Within HSEsol, Pb7CuSn8Te16 (P1) is found to have a total magnetic moment of 0.00 μB per formula unit.

NiWO4 (P2/c) was studied in mBJ (remark: other calculations of this phase find no net moment), where its total magnetic moment equals 2.00 μB per formula unit.

Ca8Ga2Sn (C2/m) was studied in DFT (r2SCAN), where its total magnetic moment equals 1.66 μB per formula unit.

Within DFT (r2SCAN), V3MnGa2C2 (P3m1) is found to have a total magnetic moment of 2.86 μB per formula unit.